Computed values

Task: estimate the r2SCAN + SOC result for O₈P₂W (C2/m).
Answer: valence-band spin splitting Δv 0.00 meV, spin-splitting parameter α of the valence band 0.00 eV Å, energy separation of the spin-split conduction bands 0.00 meV and spin-splitting coefficient αCB 0.00 eV Å

Task: estimate the r2SCAN + SOC result for (C6H8N2)(C6I2F4) (P-1).
Answer: valence-band spin splitting Δv 0.00 meV, spin-splitting parameter α of the valence band 0.00 eV Å, energy separation of the spin-split conduction bands 0.00 meV and spin-splitting coefficient αCB 0.00 eV Å

Task: estimate the r2SCAN + SOC result for Cu₂HfRb₂Se₄ (C2/m).
Answer: valence-band spin splitting Δv 0.00 meV, spin-splitting parameter α of the valence band 0.00 eV Å, energy separation of the spin-split conduction bands 0.00 meV and spin-splitting coefficient αCB 0.00 eV Å

Task: estimate the r2SCAN + SOC result for Ba3ZnGe2O8 (P-3m1).
Answer: valence-band spin splitting Δv 0.00 meV, spin-splitting parameter α of the valence band 0.00 eV Å, energy separation of the spin-split conduction bands 0.00 meV and spin-splitting coefficient αCB 0.00 eV Å

Q: What does r2SCAN + SOC give for F₆KNaTh (P3̄)?
A: The valence-band spin splitting Δv is 0.00 meV, the spin-splitting parameter α of the valence band is 0.00 eV Å, the energy separation of the spin-split conduction bands is 0.00 meV and the spin-splitting coefficient αCB is 0.00 eV Å.

Q: What does r2SCAN + SOC give for Ag3(AsF6)Br2 (C2/m)?
A: The valence-band spin splitting Δv is 0.00 meV, the spin-splitting parameter α of the valence band is 0.00 eV Å, the energy separation of the spin-split conduction bands is 0.00 meV and the spin-splitting coefficient αCB is 0.00 eV Å.

Q: What does r2SCAN + SOC give for Cl₂Sn₃Te₂ (C2/m)?
A: The valence-band spin splitting Δv is 0.00 meV, the spin-splitting parameter α of the valence band is 0.00 eV Å, the energy separation of the spin-split conduction bands is 0.00 meV and the spin-splitting coefficient αCB is 0.00 eV Å.

Q: What does r2SCAN + SOC give for Bi₃O₁₂ScTi₃ (Pc)?
A: The valence-band spin splitting Δv is 3 meV, the energy separation of the spin-split conduction bands is 7 meV and the spin-splitting coefficient αCB is 0.15 eV Å.

Q: What does r2SCAN + SOC give for Ra₃S₇Th (Imm2)?
A: The valence-band spin splitting Δv is 1 meV and the energy separation of the spin-split conduction bands is 0.00 meV.

Q: What does r2SCAN + SOC give for Ag2CdSnTe3S (Cm)?
A: The valence-band spin splitting Δv is 89 meV, the spin-splitting parameter α of the valence band is 2.1 eV Å, the energy separation of the spin-split conduction bands is 67 meV and the spin-splitting coefficient αCB is 2.0 eV Å.

Q: What does r2SCAN + SOC give for BaF₅Y (C2/c)?
A: The valence-band spin splitting Δv is 0.00 meV, the spin-splitting parameter α of the valence band is 0.00 eV Å, the energy separation of the spin-split conduction bands is 0.00 meV and the spin-splitting coefficient αCB is 0.00 eV Å.

Task: estimate the r2SCAN + SOC result for Cl₄K₂Se (I4/mmm).
Answer: valence-band spin splitting Δv 0.00 meV, spin-splitting parameter α of the valence band 0.00 eV Å, energy separation of the spin-split conduction bands 0.00 meV and spin-splitting coefficient αCB 0.00 eV Å